r2SCAN run on monoclinic As4 Hf1 Pd4 Zr2 (Pm, no. 6) finished: cell volume V (11 atoms) = 199.8 Å³, volume per atom = 18.16 Å³
PBEsol run on PbZn2SnSe4 (Pmmm) finished: unit cell volume = 184.8 Å³, number of atoms in the cell = 8